Computed values

Task: estimate the r2SCAN result for AgCo3CrS5 (R3m).
Answer: cell volume V (hexagonal axes, 30 atoms) 560.7 Å³ and volume per atom 18.69 Å³

Q: What does PBEsol give for Li1 O6 Si2 V1 (C2/c)?
A: The cell volume V (40 atoms) is 412.0 Å³ and the volume per atom is 10.30 Å³.